[r2SCAN+rVV10] K₃AgPu₂Se₆ [C2/m]: energy above hull = 50 meV/atom, cohesive energy = 3.87 eV/atom, density = 5.78 g/cm³, formation energy with spin-orbit coupling = -1.414 eV/atom